First-principles data

VMnCo3Sn (space group C2/m, #12) by r²SCAN => total magnetic moment per formula unit 7.00 μB
Fe3Pt2Ni (space group C2/m) by r²SCAN => total magnetic moment per formula unit 10.48 μB
LaTiSbS6 (space group P2_1/c, #14) by r2SCAN+rVV10 => total magnetic moment per formula unit 0.00 μB
V2Fe3S4 (space group Cm, #8) by vdW-DF-cx (remark: another spin order may be lower) => total magnetic moment per formula unit 3.60 μB